Simulation summary

* hexagonal WCo7 [P-6m2, #187]: r2SCAN rigidity modulus 95 GPa
* cubic La4PtAg [F-43m, #216]: r2SCAN average volume per atom 30.3 Å^3/atom
* LaZn(110) on top of Cs2HgO2(001): r2SCAN+rVV10 with HSE06 band edges (remark: this method failed a lab check: a barrier's change between two metals on one substrate) Schottky barrier to the conduction band 0.68 eV, Schottky barrier to the valence band 2.73 eV
* tetragonal Sc2GeSe [I4_1/amd, #141]: r2SCAN bulk modulus 82 GPa
* monoclinic Mn3IrRhTe8 [Cm, #8], P = 4 GPa: rMS-RPBEl magnetization M 0.67 μ_B/atom
* tetragonal Zr2Sb [I4/mmm, #139]: PBEsol + spin-orbit coupling ħω_p,a 4.0 eV, c-axis plasma frequency 2.6 eV
* tetragonal CaMgBi [I4/mmm, #139]: r2SCAN+rVV10 Bader partial charge averaged over Ca sites 1.35 e, Bader partial charge averaged over Mg sites 0.95 e, Bader partial charge averaged over Bi sites -2.30 e
* monoclinic CdGeAsP [Cc, #9], electron carriers: r2SCAN + spin-orbit coupling (remark: The undoped crystal's own electrons and holes change the coefficient by 10 μV/K or more up to 10¹⁸ per cm³ at 900 K, and the second set's often at heavier doping and lower temperature too. Those values hang on the gap, and on giving electrons and holes the same relaxation time. r2SCAN usually makes a gap too narrow. HSE06 gives these bands a gap of 1.06 eV) highest power factor normalised by the relaxation time at room temperature 1.4 ×10¹⁰ W/(m K² s), highest power factor normalised by the relaxation time at 600 K 11 ×10¹⁰ W/(m K² s), highest power factor normalised by the relaxation time at 900 K 33 ×10¹⁰ W/(m K² s)
* tetragonal TiMnAuP [P4/nmm, #129]: r2SCAN+rVV10 formation energy per atom -0.71 eV atom⁻¹
* rhombohedral Zr3InN [R-3c, #167]: r2SCAN ħω_p (intraband, unscreened) 1.86 eV, minimum unscreened plasma energy over polarizations 1.79 eV, lowest plasmon frequency 16.41 eV, solar absorptance of an opaque sample 46 %, visible transmittance T_vis at a film thickness of 10 nm 21 %, width of the hyperbolic region 0.00 eV
* tetragonal AgCu2SbTe4 [I-42m, #121]: PBEsol formation energy per atom 0.00 eV atom⁻¹
* NiSb(0001)/YOF(0001) interface: r2SCAN+rVV10 shortest interatomic distance across the interface 2.01 Å, interface dipole 1.76 eV
* hexagonal BaLaPd4Sn2 [P-6m2, #187]: r2SCAN V_zz(Ba) -13.1 ×10²¹ V/m², asymmetry parameter η of the Ba EFG tensor 0.00, absolute value of eQV_zz/h at the barium nucleus 75.0 MHz, highest Ba NQR frequency 37.5 MHz, V_zz(La) -9.56 ×10²¹ V/m², asymmetry parameter η of the La EFG tensor 0.00
* cubic ZnCr2Se2S2 [F-43m, #216]: r2SCAN NN Zn–S separation 2.38 Å, NN Zn–Se separation 2.39 Å, NN Cr–S separation 2.42 Å
* HgBeSe2 [I-42d], Se on Hg's site: DD-RSH-CAM (remark: further charges may be stable) (2+/+) double donor level above the valence band 0.17 eV, (2+/+) double donor level below the conduction band 2.00 eV, (+/0) donor level above the valence band 0.56 eV, (+/0) donor level below the conduction band 1.61 eV, (0/2-) transition level above the valence band 1.80 eV, (0/2-) transition level below the conduction band 0.37 eV
* trigonal MnSeF [P3m1, #156], under +0.75% shear between [11-20] and [1-100]: HSE06 magnetization M 1.33 μ_B/atom
* tetragonal ordered Mg0.5Zn0.5S [I-42d, #122], P = 1 GPa: r2SCAN (remark: without LO-TO splitting) maximum zone-center phonon frequency (no LO-TO splitting) 364 cm⁻¹
* rhombohedral MgS2O6 [R3, #146]: rVV10 theoretical VBM–CBM gap 4.68 eV
* tetragonal tungsten bronze Ba3TiTa4O15 [P4/mbm, #127]: r2SCAN average QTAIM atomic volume of Ba 22.2 Å^3, average QTAIM atomic volume of Ti 6.8 Å^3, average QTAIM atomic volume of Ta 9.0 Å^3, average QTAIM atomic volume of O 13.6 Å^3
* tetragonal ordered AlAs0.5P0.5 [P-4m2, #115], P-on-Al antisite defect (PAl): r2SCAN with HSE06 band edges ZPL energy for electron capture by the +2 charge state 0.97 eV, Franck–Condon shift for electron capture at charge +2 0.24 eV, average vibrational quantum for electron capture by a centre of charge +2 35 meV, Huang–Rhys factor S (lower bound, electron capture, q = +2) 6.9, classical electron capture barrier for charge state +2 0.53 eV, vertical emission energy for radiative electron capture by the +2 state 0.72 eV
* orthorhombic Na4Pd2O [Pmma, #51]: phonons alone in r2SCAN, at 300 K r2SCAN electron mean free path at room temperature, including any spin-orbit correction 19.4 nm, resistivity due to phonon scattering at room temperature, calculated with the r2SCAN functional and any correction for spin-orbit interaction 13.92 micro-ohm cm
* Ba2Pd2Bi [Immm]: r2SCAN+rVV10 unscreened plasma frequency 3.27 eV, Fermi velocity v_F (rms) 5.01 ×10⁵ m/s, ρ_0λ product 24.7 ×10⁻¹⁶ Ω m², minimum plasma frequency 1.52 eV, largest principal plasma frequency 4.52 eV, product of bulk resistivity and mean free path (ρ_0λ) along the optimal axis 13.8 ×10⁻¹⁶ Ω m²
* Ni2Si(001)/Na2Te(111) interface, fit 3: r2SCAN+rVV10 shortest interatomic distance across the interface 2.64 Å, interface dipole 2.69 eV
* hexagonal LaAg2Zn3 [P6/mmm, #191]: r2SCAN free-carrier plasma frequency 5.1 eV, ⟨v_F²⟩^(1/2) 0.64 ×10⁶ m/s, Allen–Dynes logarithmically averaged phonon energy 9.8 meV, ħω̄_2 11 meV, Eliashberg function moment 2∫ω α²F(ω) dω 73 meV², phonon energy ħω where cumulative λ(ω) reaches λ/2 8.8 meV